First-principles data

HfFeSb in P6₃mc, #186 by SevenNet-0 (machine-learned potential) -> unit cell volume (Z = 2) 109.0 Å³
fluorite-type PtSn₂ by r2SCAN -> cell volume V (Z = 4) 272.6 Å³
Mg₆CdO₇ in R3̄m, #166 by r2SCAN -> volume of the unit cell (hexagonal axes) 411.1 Å³, number of formula units Z 3
Hf₃Zr₂Mn in Cmmm, #65 by MACE-MPA-0 (machine-learned potential) -> unit-cell volume 244.6 Å³, number of formula units Z 2, volume per atom 20.39 Å³
AuSnSb in P3m1, #156 by PET-OMAD-S (machine-learned potential) -> conventional cell volume (3 atoms) 73.15 Å³
RbKAg₂Cl₆ in P1̄, #2 by BEEF-vdW -> unit-cell volume 323.5 Å³, number of formula units Z 1
marcasite-type osmium diantimonide by SCAN -> cell volume (6 atoms) 128.0 Å³, volume per atom 21.33 Å³
Sc₂ZrP₃ in Pnma, #62 by r2SCAN -> volume of the unit cell (24 atoms) 446.9 Å³, volume per atom 18.62 Å³
ilmenite-type zinc metagermanate by PET-MAD-S 1.6 (machine-learned potential) -> unit-cell volume (hexagonal axes, 30 atoms) 295.8 Å³
HfTiSn₂ in P4/mmm, #123 by LDA -> volume of the conventional unit cell 78.68 Å³, number of formula units Z 1
Co2Pd in P-3m1 by PBE -> volume of the conventional unit cell 37.72 Å³, number of atoms in the cell 3
rubidium tribromide in C2/m, #12 by r2SCAN -> unit cell volume (Z = 2) 306.6 Å³